Crystal & Symmetry & Method & Remark & Result \\
\hline
Ta3SnC & Cmcm, #63 & r²SCAN & - & cell volume 321.3 Å³; number of atoms in the cell 20; volume per atom 16.06 Å³ \\
CsRbAu & C2/m & r²SCAN & - & conventional cell volume (Z = 4) 690.6 Å³; volume per atom 57.55 Å³ \\
W6RhPt & P4/mmm, #123 & PET-MAD-S 1.6 (machine-learned potential) & - & unit-cell volume (8 atoms) 123.4 Å³ \\
TiCuAl & I4mm, #107 & GGA-PBEsol & - & volume of the unit cell (6 atoms) 84.47 Å³ \\
OCl2 & I4_1/amd, #141 & rVV10 & - & unit cell volume 496.6 Å³; number of atoms in the cell 24; volume per atom 20.69 Å³ \\
Pb2Te7O16 & C2 & HSE & - & unit-cell volume 960.0 Å³; number of formula units Z 2 \\
YRu2P2 & I4/mmm, #139 & MS-PBEl & - & unit cell volume 155.0 Å³; number of formula units Z 2; volume per atom 15.50 Å³ \\
Cd2Sb2O7 & Fd-3m, #227 & HSE & - & conventional cell volume (88 atoms) 1089 Å³ \\
CoPt2Cu3 & Cmcm, #63 & r²SCAN & doubtful & unit cell volume (Z = 4) 311.9 Å³; volume per atom 12.99 Å³ \\
CaZnSSe & P3m1, #156 & DFT-LDA & - & cell volume 200.3 Å³; number of formula units Z 2 \\
Ta6Co5Cu & Immm, #71 & GGA-PBEsol & - & unit cell volume (Z = 2) 340.8 Å³ \\
V4CrRh & Pmma, #51 & r²SCAN & - & cell volume V (Z = 12) 948.2 Å³ \\
Y2MgNiO6 & P2_1/c, #14 & r2SCAN+U & - & unit cell volume (20 atoms) 213.2 Å³; volume per atom 10.66 Å³ \\
Hf10Ta2Be4HgSi8Te4 & C2/m, #12 & r2SCAN+rVV10 & - & unit cell volume (Z = 2) 1097 Å³ \\
Hf3Ge2SiN8 & R3m, #160 & GGA-PBEsol & - & conventional cell volume (hexagonal axes) 476.6 Å³; number of atoms in the cell 42 \\
Nb2WAl & P4/mmm, #123 & r²SCAN & - & unit cell volume (4 atoms) 67.52 Å³ \\
UCoGa5 & P4/mmm, #123 & PET-OMat-S (machine-learned potential) & - & cell volume V 121.5 Å³; number of formula units Z 1 \\
ordered CaHf0.5Ti0.5O3 & P4/mbm, #127 & r²SCAN & - & unit cell volume (20 atoms) 241.2 Å³; volume per atom 12.06 Å³ \\
Mg3Y2Hf & P4/mmm, #123 & HSE & - & unit cell volume (6 atoms) 152.1 Å³ \\
Mg & Im-3m, #229 & r²SCAN & - & conventional cell volume 45.04 Å³; number of atoms in the cell 2 \\
Zn4SSe2Te & P-4m2, #115 & HISS+SOC & - & cell volume 185.9 Å³; number of formula units Z 1 \\
MnFe2S4 & R3m & r²SCAN & - & cell volume V (hexagonal axes) 756.0 Å³; number of formula units Z 6 \\
Y2In3Al3 & Pmmm, #47 & r²SCAN & - & volume of the unit cell 174.3 Å³; number of formula units Z 1 \\
Zr5Zn & P-62m & MACE-MPA-0 (machine-learned potential) & - & volume of the conventional unit cell 130.6 Å³; number of atoms in the cell 6 \\